| formula | symmetry | theory | result |
|---|---|---|---|
| Ni₃GeSi | #187 | LDA | D(E) averaged from about 0.2 eV below to about 0.2 eV above EF 0.440 states/eV per atom |
| Sr₂SeO₅ | #107 | r2SCAN | low-frequency dielectric constant 14.3 |
| LaGa2Br5 | C2/c | r²SCAN+rVV10 | E_hull 139 meV/atom; cohesive energy Ec 3.54 eV per atom; density 4.16 g/cm³ |
| SbOSe | C2 | r²SCAN+rVV10 | m*e (∥ layers) 0.47 m0; electron density-of-states effective mass 0.83 m0; effective DOS Nc (T = 300 K) 1.9e+19 per cm³; ΔE to next CB 0.62 eV; hole effective mass mh* 0.70 m0; in-plane effective mass of holes 0.91 m0 |